DFT results

According to GGA-PBEsol, tetragonal In2Pd (I4/mcm) has a volume of the unit cell (12 atoms) of 240.2 Å³ and a volume per atom of 20.02 Å³.
According to HSE, tetragonal ScY2MgAs (P4/mmm) has a volume of the unit cell (5 atoms) of 149.3 Å³.
According to HSE, tetragonal PtMgCaGe2 (I-4m2) has a volume of the unit cell of 193.2 Å³ and a number of atoms in the cell of 10.
According to GGA-PBE, monoclinic Sn2CoRu (P21) has a volume of the unit cell (Z = 2) of 135.6 Å³.